Computed values

| crystal | space group | case | functional | electronic DOS in a window of about ±0.2 eV centered on the Fermi energy [states/eV per atom] |
|---|---|---|---|---|
| W2Ga2Al7 | C2/m | (010) surface, 4.1 Å film | HISS+SOC | 0.750 |